Simulation summary

At the MACE-MPA-0 (machine-learned potential) level, Hg2Zn2TeSe3 [Cm, No. 8] shows a cell volume V (16 atoms) of 459.1 Å³.
According to PBE+U, scandium silver cobalt fluoride (ScAgCoF6) [P321, No. 150] has a volume of the unit cell of 381.5 Å³, a number of atoms in the cell of 27 and a volume per atom of 14.13 Å³.
At the r²SCAN+rVV10 level, SnLiIO6 [P312, No. 149] shows a volume of the unit cell of 93.96 Å³ and a number of atoms in the cell of 9.
At the PET-OMAD-S+D3(BJ) (machine-learned potential) level, ZB indium monophosphide shows a conventional cell volume of 197.5 Å³ and a number of atoms in the cell of 8.
At the HSE06 hybrid DFT level, the Ca-Sn compound CaSn2 [P-3m1, No. 164] shows a unit cell volume of 91.51 Å³, a number of atoms in the cell of 3 and a volume per atom of 30.50 Å³.
According to r2SCAN meta-GGA, RbNaPo [P4/nmm] has a cell volume V of 239.8 Å³ and a number of atoms in the cell of 6.
At the r²SCAN+rVV10 level, thallium platinum iodide (Tl6PtI4) [Im-3m, No. 229] shows a cell volume (Z = 2) of 883.5 Å³.
At the r2SCAN meta-GGA level, the Sc-Ru-In compound Sc5RuIn2 [Pbam, No. 55] shows a volume of the conventional unit cell (16 atoms) of 344.0 Å³.